Computed values

compound	space group	theory	result
pyrochlore yttrium ruthenate	-	r2SCAN	splitting between the top valence band and the next same-spin band 0.00 eV
MnCrO3	P-1	r2SCAN+U	splitting between the top valence band and the next same-spin band 0.37 eV
K2PbPuBr8	P2/m	r2SCAN+rVV10	splitting between the top valence band and the next same-spin band 0.00 eV
Ni2GeF8	C2/m	r2SCAN+U	splitting between the top valence band and the next same-spin band 0.01 eV
Gd2W2O9	P2_1/c	r2SCAN	splitting between the top valence band and the next same-spin band 0.00 eV
manganous fluoride	Pa-3	r2SCAN+U	splitting between the top valence band and the next same-spin band 0.19 eV
NiRhRuO6	P-31c	r2SCAN+U	splitting between the top valence band and the next same-spin band 0.01 eV
RbCa2CeCl8	P2/m	r2SCAN+U	splitting between the top valence band and the next same-spin band 1.42 eV; E_VBM − E_VBM(opposite spin) 1.42 eV
CuMn2O6	P-31m	r2SCAN+U+rVV10	splitting between the top valence band and the next same-spin band 0.44 eV
CeZr2MoO8	Cmmm	r2SCAN+U	splitting between the top valence band and the next same-spin band 0.00 eV
SrAg2PuF8	Pmmm	r2SCAN	splitting between the top valence band and the next same-spin band 0.00 eV
K2NaFeF6	Fm-3m	r2SCAN+U	splitting between the top valence band and the next same-spin band 0.00 eV